DFT results

Crystal	Space group	expt.	Method	Cv (T = 50 K) [J/(mol K)]	Cv (T = 100 K) [J/(mol K)]	Cv (T = 200 K) [J/(mol K)]	Cv (T = 298 K) [J/(mol K)]	Cv (T = 600 K) [J/(mol K)]	Cv (T = 1000 K) [J/(mol K)]
spinel Y2CdSe4	Fd-3m	-	r2SCAN+rVV10	67.9	127.4	160.3	168.0	172.9	174.3
Sc2CrIr5B2	P4/mbm	-	r²SCAN	53	126	192	218	240	246
La2Fe2S5	Cmc21	-	r²SCAN	59.4	134.1	191.7	208.8	220.5	223.2
BaAg$_2$O$_4$	I4$_1$/a, no. 88	-	r²SCAN	32.9	70.7	117.6	141.4	164.5	170.8
MgCdSe$_2$	P3m1, no. 156	-	r2SCAN+rVV10	36.4	65.6	87.6	94.0	98.4	99.2
CuFeAlO$_4$	P2$_1$, no. 4	-	r2SCAN+U	11.2	42.0	97.3	128.1	160.3	169.4
Y$_2$Ti$_4$O$_{11}$	C2/c, no. 15	-	r²SCAN	37	117	245	316	389	411
orthorhombic CsAlH$_4$	-	-	r²SCAN	35.4	52.2	71.4	85.2	114.0	132.0
Hf$_2$TiS$_6$	C2/m, no. 12	-	r2SCAN+rVV10	46.8	108.9	179.1	201.6	218.7	222.3
CuCo$_4$InSe$_8$	F-43m, no. 216	-	r²SCAN	77	199	295	323	343	347
Tl$_4$HgBr$_6$	P4/mnc, no. 128	-	r2SCAN+rVV10	201	250	267	272	274	274
BaCaSnSb$_2$	Cmc2$_1$, no. 36	-	r2SCAN+rVV10	70.0	104.0	119.0	122.0	124.0	124.5
SnGe2Si	I-42d	-	r²SCAN	26.4	54.0	81.2	90.4	97.2	98.8
rhombohedral perovskite BiAlO$_3$	-	-	r²SCAN	17.5	37.5	74.0	95.0	115.5	121.5
NaCd$_2$Zn$_2$P$_3$	R-3m, no. 166	-	r²SCAN	68.0	126.4	172.0	185.6	196.0	198.4
U$_4$CoGa$_{12}$	Im-3m, no. 229	-	r²SCAN	146	304	388	406	420	423
BaCoV$_2$O$_8$	P-3, no. 147	-	r2SCAN+U	40	95	174	218	271	288
Tl$_2$HfSe$_3$	P2$_1$/m, no. 11	-	r2SCAN+rVV10	82.8	122.4	141.6	145.8	148.8	149.4
Y2Rh6BC	Fm-3m	-	r²SCAN	60	141	199	221	241	246
Cu$_2$Ge$_3$O$_8$	C2/m, no. 12	-	r²SCAN	25	79	177	234	296	313
Cs$_3$RbCl$_4$	Cmmm, no. 65	-	r2SCAN+rVV10	124.0	173.6	192.0	196.0	198.4	199.2
Sr$_2$CrN$_3$	P-1, no. 2	-	r²SCAN	24.0	58.2	96.6	116.4	138.6	145.2
AuF$_3$	R-3c, no. 167	AuF3 (P6122): heat capacity = 21.82 cal/(mol K) (298 K)	r²SCAN	26.8	55.6	80.4	89.6	96.8	98.8
TmCrTeO$_6$	P-31c, no. 163	-	r2SCAN+U	21.6	58.5	122.4	162.0	205.2	216.9